BSE on r2SCAN gives (NO2)B2F7 in C2/c a linear dichroism of the O K edge of 11.63 Mb and a depth of the O K edge's first peak under the conduction band by the Bethe-Salpeter equation of 8.7 eV. BSE on r2SCAN predicts that LiBe$_5$NOF$_{12}$ in P1 has a linear dichroism of the O K edge of 15.27 Mb and a depth of the O K edge's first peak under the conduction band by the Bethe-Salpeter equation of 8.1 eV. BSE on r2SCAN predicts that Ca$_4$(O$_2$)F$_6$ in P6$_3$/mmc has a linear dichroism of the O K edge of 16.65 Mb and a depth of the O K edge's first peak under the conduction band by the Bethe-Salpeter equation of 6.1 eV.